DFT results

Crystal, Space group, Case, Theory, "S (undoped, T = 300 K, τ⁻¹ ∝ DOS) [μV/K]"
SnHgNa2, "Cmcm, No. 63", temperature: 300, scattering in proportion to the density of states in r2SCAN with spin-orbit coupling, -25